First-principles data

| compound | symmetry | expt. | theory | result |
|---|---|---|---|---|
| AuAg₂SiTe₄ | I4̄2m | - | r²SCAN+rVV10 | distance to the convex hull 61 meV atom⁻¹; E_coh per atom 3.15 eV atom⁻¹; DOS(EF) 0.64 per eV per atom; band value of the electronic specific heat coefficient 12.00 mJ/(mol K²); mass density 6.67 g/cm³; formation enthalpy with spin-orbit coupling -0.018 eV atom⁻¹ |
| Rh₃HfMg₂ | P3̄m1 | - | r2SCAN | distance to the convex hull 0.0 meV atom⁻¹; E_coh per atom 5.15 eV atom⁻¹; DOS(EF) 0.25 per eV per atom; band value of the electronic specific heat coefficient 3.54 mJ/(mol K²); mass density 9.58 g/cm³; formation enthalpy with spin-orbit coupling -0.803 eV atom⁻¹ |
| Ag₄Mg₆Sr | P6̄m2 | - | r2SCAN | distance to the convex hull 33 meV atom⁻¹; E_coh per atom 2.31 eV atom⁻¹; DOS(EF) 0.50 per eV per atom; band value of the electronic specific heat coefficient 12.9 mJ/(mol K²); mass density 4.54 g/cm³ |
| Zr12In3Ga | P4/mmm | - | r2SCAN | distance to the convex hull 14 meV atom⁻¹; E_coh per atom 5.20 eV atom⁻¹; DOS(EF) 0.70 per eV per atom; band value of the electronic specific heat coefficient 26.4 mJ/(mol K²); mass density 7.18 g/cm³ |
| TiPt5 | Cmmm | - | r2SCAN | distance to the convex hull 0.0 meV atom⁻¹; E_coh per atom 6.18 eV atom⁻¹; DOS(EF) 0.79 per eV per atom; band value of the electronic specific heat coefficient 11.10 mJ/(mol K²); mass density 18.7 g/cm³; formation enthalpy with spin-orbit coupling -0.643 eV atom⁻¹ |
| CrP2 | C2/m | - | r2SCAN | distance to the convex hull 79 meV atom⁻¹; E_coh per atom 3.77 eV atom⁻¹; DOS(EF) 0.20 per eV per atom; band value of the electronic specific heat coefficient 1.41 mJ/(mol K²); mass density 5.04 g/cm³ |
| RuCoV₆ | Pm3̄ | - | r2SCAN | distance to the convex hull 33 meV atom⁻¹; E_coh per atom 5.10 eV atom⁻¹; DOS(EF) 0.75 per eV per atom; band value of the electronic specific heat coefficient 14.16 mJ/(mol K²); mass density 7.52 g/cm³ |
| Ga₃ZnSb₄ | I4̄2m | - | r²SCAN+rVV10 | distance to the convex hull 32 meV atom⁻¹; E_coh per atom 2.88 eV atom⁻¹; DOS(EF) 0.29 per eV per atom; band value of the electronic specific heat coefficient 5.52 mJ/(mol K²); mass density 5.63 g/cm³; formation enthalpy with spin-orbit coupling -0.141 eV atom⁻¹ |
| Ti2AlN | P63/mmc | Sommerfeld coefficient 5.92 mJ/(mol K²) (MAX phase, low-temperature heat capacity), density 4.25 g/cm³ (211 MAX phase) | r2SCAN | distance to the convex hull 0.0 meV atom⁻¹; E_coh per atom 5.73 eV atom⁻¹; DOS(EF) 0.46 per eV per atom; band value of the electronic specific heat coefficient 4.32 mJ/(mol K²); mass density 4.35 g/cm³ |
| Ni2RhGa | P4/mmm | - | r2SCAN | distance to the convex hull 69 meV atom⁻¹; E_coh per atom 4.70 eV atom⁻¹; DOS(EF) 0.69 per eV per atom; band value of the electronic specific heat coefficient 6.52 mJ/(mol K²); mass density 9.92 g/cm³ |
| Ru₁₉Ho₅P₁₂ | P6̄2m | - | r2SCAN | distance to the convex hull 0.0 meV atom⁻¹; DOS(EF) 0.41 per eV per atom; band value of the electronic specific heat coefficient 35.3 mJ/(mol K²); mass density 9.79 g/cm³ |
| Pd₉Y₂Sb | P4/mmm | - | r2SCAN | distance to the convex hull 12 meV atom⁻¹; E_coh per atom 4.69 eV atom⁻¹; DOS(EF) 0.17 per eV per atom; band value of the electronic specific heat coefficient 4.9 mJ/(mol K²); mass density 10.33 g/cm³; formation enthalpy with spin-orbit coupling -0.713 eV atom⁻¹ |
| CuCo₆Y₁₂ | Im3̄ | - | r2SCAN | distance to the convex hull 63 meV atom⁻¹; E_coh per atom 4.34 eV atom⁻¹; DOS(EF) 0.71 per eV per atom; band value of the electronic specific heat coefficient 31.7 mJ/(mol K²); mass density 5.48 g/cm³ |
| CuFeLaC | P4/nmm | - | r2SCAN | distance to the convex hull 161 meV atom⁻¹; E_coh per atom 5.06 eV atom⁻¹; DOS(EF) 0.27 per eV per atom; band value of the electronic specific heat coefficient 2.52 mJ/(mol K²); mass density 7.38 g/cm³ |
| Cu₃PtSr₂As₄ | P4̄m2 | - | r2SCAN | distance to the convex hull 110 meV atom⁻¹; E_coh per atom 3.88 eV atom⁻¹; DOS(EF) 0.40 per eV per atom; band value of the electronic specific heat coefficient 9.4 mJ/(mol K²); mass density 7.53 g/cm³; formation enthalpy with spin-orbit coupling -0.628 eV atom⁻¹ |
| Pd2Ag4Au3 | C2/m | - | r2SCAN | distance to the convex hull 0.0 meV atom⁻¹; E_coh per atom 3.44 eV atom⁻¹; DOS(EF) 0.27 per eV per atom; band value of the electronic specific heat coefficient 5.76 mJ/(mol K²); mass density 13.62 g/cm³; formation enthalpy with spin-orbit coupling -0.115 eV atom⁻¹ |
| YSc₂CBi | P4/mmm | - | r2SCAN | distance to the convex hull 100 meV atom⁻¹; E_coh per atom 5.13 eV atom⁻¹; DOS(EF) 0.66 per eV per atom; band value of the electronic specific heat coefficient 7.80 mJ/(mol K²); mass density 6.43 g/cm³; formation enthalpy with spin-orbit coupling -0.698 eV atom⁻¹ |
| InZn₄Se₅ | R3m | - | r²SCAN+rVV10 | distance to the convex hull 109 meV atom⁻¹; E_coh per atom 2.97 eV atom⁻¹; DOS(EF) 0.10 per eV per atom; band value of the electronic specific heat coefficient 2.3 mJ/(mol K²); mass density 5.28 g/cm³ |
| CaScPt2Zn2 | P-3m1 | - | r2SCAN | distance to the convex hull 76 meV atom⁻¹; E_coh per atom 4.27 eV atom⁻¹; DOS(EF) 0.67 per eV per atom; band value of the electronic specific heat coefficient 9.54 mJ/(mol K²); mass density 8.74 g/cm³; formation enthalpy with spin-orbit coupling -0.843 eV atom⁻¹ |
| CoMn₄Ta₅ | P4/mmm | - | r2SCAN | distance to the convex hull 15 meV atom⁻¹; E_coh per atom 5.88 eV atom⁻¹; DOS(EF) 0.26 per eV per atom; band value of the electronic specific heat coefficient 6.2 mJ/(mol K²); mass density 13.85 g/cm³; formation enthalpy with spin-orbit coupling -0.151 eV atom⁻¹ |
| AlCuMn₂ | P4mm | - | r2SCAN | distance to the convex hull 67 meV atom⁻¹; E_coh per atom 3.64 eV atom⁻¹; DOS(EF) 0.41 per eV per atom; band value of the electronic specific heat coefficient 3.84 mJ/(mol K²); mass density 6.18 g/cm³ |
| MoSc₂B₆ | P6/mmm | - | r2SCAN | distance to the convex hull 46 meV atom⁻¹; E_coh per atom 6.49 eV atom⁻¹; DOS(EF) 0.13 per eV per atom; band value of the electronic specific heat coefficient 2.70 mJ/(mol K²); mass density 4.96 g/cm³ |
| Ce3Hf2ZrP6 | C2/m | - | r2SCAN | distance to the convex hull 11 meV atom⁻¹; E_coh per atom 5.83 eV atom⁻¹; DOS(EF) 0.70 per eV per atom; band value of the electronic specific heat coefficient 19.9 mJ/(mol K²); mass density 6.84 g/cm³; formation enthalpy with spin-orbit coupling -1.611 eV atom⁻¹ |
| Ir₈MgY₃ | R3m | - | r2SCAN | distance to the convex hull 7 meV atom⁻¹; E_coh per atom 6.65 eV atom⁻¹; DOS(EF) 0.80 per eV per atom; band value of the electronic specific heat coefficient 22.7 mJ/(mol K²); mass density 14.45 g/cm³; formation enthalpy with spin-orbit coupling -0.741 eV atom⁻¹ |
| AgNiBa₆ | P3̄1c | - | r2SCAN | distance to the convex hull 32 meV atom⁻¹; E_coh per atom 2.51 eV atom⁻¹; DOS(EF) 0.70 per eV per atom; band value of the electronic specific heat coefficient 13.20 mJ/(mol K²); mass density 3.94 g/cm³ |
| Sn₃Cu₂Sr₂ | Cmcm | - | r2SCAN | distance to the convex hull 85 meV atom⁻¹; E_coh per atom 3.43 eV atom⁻¹; DOS(EF) 0.38 per eV per atom; band value of the electronic specific heat coefficient 6.23 mJ/(mol K²); mass density 6.16 g/cm³; formation enthalpy with spin-orbit coupling -0.410 eV atom⁻¹ |
| SnPd₆Mn₂ | P1̄ | - | r2SCAN | distance to the convex hull 50 meV atom⁻¹; E_coh per atom 4.26 eV atom⁻¹; DOS(EF) 0.36 per eV per atom; band value of the electronic specific heat coefficient 7.65 mJ/(mol K²); mass density 10.36 g/cm³; formation enthalpy with spin-orbit coupling -0.444 eV atom⁻¹ |
| SrPtAs2 | Cmcm | - | r2SCAN | distance to the convex hull 66 meV atom⁻¹; E_coh per atom 4.22 eV atom⁻¹; DOS(EF) 0.29 per eV per atom; band value of the electronic specific heat coefficient 2.72 mJ/(mol K²); mass density 8.13 g/cm³; formation enthalpy with spin-orbit coupling -0.907 eV atom⁻¹ |
| YCuGa3 | I-4m2 | - | r2SCAN | distance to the convex hull 11 meV atom⁻¹; E_coh per atom 3.84 eV atom⁻¹; DOS(EF) 0.19 per eV per atom; band value of the electronic specific heat coefficient 2.30 mJ/(mol K²); mass density 6.86 g/cm³ |
| MnCaNaBr₆ | P312 | - | r²SCAN+U+rVV10 | distance to the convex hull 80 meV atom⁻¹; DOS(EF) 0.74 per eV per atom; band value of the electronic specific heat coefficient 15.75 mJ/(mol K²); mass density 3.74 g/cm³ |
| IrMnNi₂O₈ | Cmmm | - | r²SCAN+U | distance to the convex hull 98 meV atom⁻¹; DOS(EF) 0.33 per eV per atom; band value of the electronic specific heat coefficient 9.2 mJ/(mol K²); mass density 6.84 g/cm³; formation enthalpy with spin-orbit coupling -1.101 eV atom⁻¹ |
| BiPd₆Ba₂As | R3̄m | - | r2SCAN | distance to the convex hull 62 meV atom⁻¹; E_coh per atom 3.99 eV atom⁻¹; DOS(EF) 0.53 per eV per atom; band value of the electronic specific heat coefficient 12.6 mJ/(mol K²); mass density 8.40 g/cm³; formation enthalpy with spin-orbit coupling -0.597 eV atom⁻¹ |